r2SCAN+U predicts that CrHfSnO6 (space group P-31c) has an absolute value of eQV_zz/h at the hafnium nucleus of 1324 MHz, a highest-frequency Hf NQR line of 284 MHz, a principal component of the electric field gradient at the tin site of 0.041 ×10²¹ V/m², a Sn-site field-gradient asymmetry parameter of 0.00, a principal component of the electric field gradient at the oxygen site of 7.79 ×10²¹ V/m² and an O-site field-gradient asymmetry parameter of 0.43. r2SCAN+rVV10 predicts that an Al2SbAs(001) slab (space group I-42d) (top layer a half-occupied layer of Al, then SbAs, from the bulk band edges) has a CBM depth below vacuum of 4.01 eV. PBEsol gives an In-for-Sn substitution (next to 1 Bi and 5 Sb) in BiSn5Sb4 (space group Fmmm) (on 1 of 15 sublattice sites) a DOS within ~0.4 eV of EF of 0.505 states/eV per atom. r2SCAN gives silver difluoride (space group Cmce) an elastic modulus c44 of 22.2 GPa, an elastic modulus c55 of 47.2 GPa and an elastic modulus c66 of 5.0 GPa. r2SCAN predicts that interstitial Mn diffusion in β-gallia (3+ charge state, unpaired electrons: 4) (remark: this method missed its lab check) has a diffusion barrier along [0 1 0] of 0.60 eV. r2SCAN gives YNi4Ag (space group F-43m) a real part of the dielectric function at 633 nm of -11 and an Im(ε) at 633 nm of 23. r2SCAN gives CuIr2Sc3 (space group P4/mmm) a DOS at the Fermi level of 0.40 per eV per atom. r2SCAN gives the hydrogen interstitial at the interface between Al0.5Ga0.5As and the GaAs(001) substrate (at a coverage of 1.56 × 10¹⁴ atoms cm⁻²) an E(interstitial in GaAs bulk) − E(main interface site) of 0.07 eV, an E(interstitial at interface) − E(main interface site) of 0.00 eV and an E(interstitial in Al0.5Ga0.5As bulk) − E(main interface site) of -0.04 eV. r2SCAN+U gives MnKRb2O4 (space group Imm2) an enthalpy of formation of -1.74 eV atom⁻¹. HSE12 predicts that PdNbSi (space group Pnma) (ε_biax = +1% in the (001) plane) has a DOS within ~0.4 eV of EF of 0.372 states/eV per atom, a strain energy per atom of 2.833 meV/atom and a direction-averaged in-plane stress σip (positive for tension) of 3.245 GPa. PBEsol gives La2Ge2Se (space group R-3m) (shear strain of +2.25% between the [0001] and [11-20] directions) (remark: without LO-TO splitting) a highest Γ-point phonon frequency of 204 cm⁻¹. r2SCAN predicts that RuBi2Ba3O9 (space group P-1) has a CBM effective mass of 0.82 m0. r2SCAN predicts that a NbFeCaSrO6(11-1) slab (space group Cc) has a surface energy per unit area of 1.20 J m⁻². r2SCAN gives AmCeS3 (space group Pnma) (remark: Three compounds that might be among its lowest competing phases, Ce4Am11S22 (structure by analogy, space group C2/m, with 37 atoms in its primitive cell), Ce2AmS5 (structure by analogy, space group Pna2_1, with 32 atoms in its primitive cell) and Ce3AmS6 (structure by analogy, space group P2_1/m, with 20 atoms in its primitive cell), went uncalculated, so the energy above the hull may be too low; One structure of this formula that might lie lower, CeAmS3 (structure by analogy, space group P2_1/m, with 40 atoms in its primitive cell), went uncalculated, so the energy above the hull may be too low) an E above hull of 24 meV/atom. r2SCAN+rVV10 predicts that C15H14BrNO (space group C2) has a N 2p orbital occupancy per atom of 3.6, a VBM-referenced center of mass of the occupied N 2p partial DOS of -3.82 eV, a Br 4p orbital occupancy per atom of 5.0 and a VBM-referenced center of mass of the occupied Br 4p partial DOS of -2.47 eV. r2SCAN gives PtSmGe (space group Pnma) a Sm 5d orbital occupancy per atom of 2.1, an occupied Sm 5d band centre relative to EF of -2.77 eV, a Pt 5d orbital occupancy per atom of 8.9, an occupied Pt 5d band centre relative to EF of -3.57 eV, a Ge 4s orbital occupancy per atom of 1.4 and an occupied Ge 4s band centre relative to EF of -8.93 eV. WC predicts that zinc telluride (space group P6422) (under uniaxial strain of +2.25% in the [0001] direction) has a wavenumber of the lowest-lying optical phonon at the Brillouin zone centre (negative if imaginary) of 43.49 cm⁻¹. r2SCAN predicts that alpha-lithium hexahydroaluminate has a K/μ of 1.42, a longitudinal sound velocity of 8.34 km/s, a vt of 5.02 km/s, a mean sound speed of 5.56 km/s, a θD of 805 K and a minimal lattice thermal conductivity (k_min) of 2.4 W/m·K. r2SCAN + spin-orbit coupling predicts that p-type carriers in silver hexacyanocobaltate(III) (space group P-31m) has a maximum power factor per unit relaxation time (PF/τ) at 300 K of 8.9 ×10¹⁰ W/(m K² s), a maximum power factor per unit relaxation time (PF/τ) at 600 K of 16 ×10¹⁰ W/(m K² s) and a maximum power factor per unit relaxation time (PF/τ) at 900 K of 19 ×10¹⁰ W/(m K² s). PBEsol predicts that Ti4Pt4SnSi3 (space group P-43m) has an enthalpy of formation of -0.94 eV atom⁻¹. HSE06 gives HfTl2I5Br (space group I4mm) a calculated Eg^dir of 2.68 eV, a calculated band gap with SOC of 2.43 eV and a calculated smallest direct gap including spin–orbit coupling (SOC) of 2.43 eV. r2SCAN predicts that AlRh2La2 (space group Cmce) has a DOS at the Fermi level of 0.87 per eV per atom. r2SCAN predicts that the (01-12) surface of Ca2Ir3O8 (space group R-3m) (ending in Ir over O and, on the other side, ending in O over O and Ca) has a mean surface excess energy per unit area of 1.36 J m⁻² and an average isotropic surface stress (positive = tensile) of -0.3 N/m. r2SCAN + spin-orbit coupling gives RhRuCoV (space group Pmmm) a μ_orb of Co (spins ∥ b) of 0.063 Bohr magnetons and a local orbital moment on Co for spin quantisation along the a axis of 0.052 Bohr magnetons.